DFT results

a-O-Hf-Si (16.7 at.% Hf and 16.7 at.% Si, balance O), substitutional Bi on the Hf site (Bi_{Hf}), mean of the individual site values | HSE06 (remark: this method missed its lab check; a learned potential made the glass) | vertical level above valence band (charge -2 to -1) 3.41 eV | vertical level below conduction band (charge -2 to -1) 2.53 eV
amorphous HfAl2O5, Cr on Al's site, mean over sites | HSE06 (remark: this method missed its lab check; a learned potential made the glass) | vertical level above valence band (charge +2 to +1) 2.48 eV | vertical level below conduction band (charge +2 to +1) 3.25 eV | vertical level above valence band (charge +1 to 0) 3.68 eV | vertical level below conduction band (charge +1 to 0) 2.05 eV
a-O-Ti (33.3 at.% Ti, balance O), substitutional Fe on the Ti site (Fe_{Ti}), mean of the individual site values | HSE06 (remark: this method missed its lab check; a learned potential made the glass) | vertical level above valence band (charge -1 to -2) 4.12 eV | vertical level below conduction band (charge -1 to -2) 0.12 eV | vertical level above valence band (charge -2 to -1) 2.25 eV | vertical level below conduction band (charge -2 to -1) 2.00 eV
amorphous Zr2Al2O7, Rh on Al's site, mean over sites | HSE06 (remark: this method missed its lab check; a learned potential made the glass) | vertical level above valence band (charge +1 to 0) 2.59 eV | vertical level below conduction band (charge +1 to 0) 2.69 eV | vertical level above valence band (charge 0 to +1) 0.53 eV | vertical level below conduction band (charge 0 to +1) 4.75 eV | vertical level above valence band (charge 0 to -1) 4.37 eV | vertical level below conduction band (charge 0 to -1) 0.90 eV
a-O-Si (33.3 at.% Si, balance O), F interstitial (F_{i}), mean of the individual site values | HSE06 (remark: this method missed its lab check; a learned potential made the glass; HSE06 spreads holes too much in silica) | vertical level above valence band (charge -1 to 0) 0.91 eV | vertical level below conduction band (charge -1 to 0) 6.59 eV
a-O-Si-N (36.4 at.% Si and 18.2 at.% N, balance O), Ag interstitial (Ag_{i}), mean of the individual site values | HSE06 (remark: this method missed its lab check in oxides; a learned potential made the glass; HSE06 spreads holes too much in silica; only 1 of 6 sites gave a value) | vertical level above valence band (charge +2 to +1) 0.28 eV | vertical level below conduction band (charge +2 to +1) 4.78 eV | vertical level above valence band (charge +1 to +2) -1.81 eV | vertical level below conduction band (charge +1 to +2) 6.87 eV
a-O-Al (40 at.% Al, balance O), holes trapped by the film itself, mean of the individual site values | HSE06 (remark: this method missed its lab check; a learned potential made the glass) | vertical level above valence band (charge +2 to +1) 5.09 eV | vertical level below conduction band (charge +2 to +1) 0.39 eV | vertical level above valence band (charge +1 to 0) 2.55 eV | vertical level below conduction band (charge +1 to 0) 2.92 eV